formula	space group	theory	result
W2MoC3	Cm	hybrid DFT (HSE06)	unit-cell volume 122.8 Å³; number of atoms in the cell 12
Cl$_{6}$InThTl	No. 163	r²SCAN+rVV10	conventional cell volume 619.7 Å³; number of atoms in the cell 18
GeO2	P6422	MACE-MPA-0+D3(BJ) (machine-learned potential)	cell volume V (Z = 3) 148.7 Å³; volume per atom 16.52 Å³
Fr2TlScCl6	Fm-3m	PBEsol+SOC	unit-cell volume 1313 Å³; number of atoms in the cell 40
WMoCo6	P-6m2	DFT (r2SCAN)	volume of the unit cell 90.91 Å³; number of formula units Z 1
BiIn$_{2}$Sb$_{3}$Te$_{9}$	No. 8	rVV10	unit cell volume (30 atoms) 1019 Å³
T′-CuNd2O4	-	BLYP	unit cell volume (14 atoms) 203.3 Å³
AlMgPdZr	No. 216	DFT (PBEsol)	cell volume V 280.6 Å³; number of atoms in the cell 16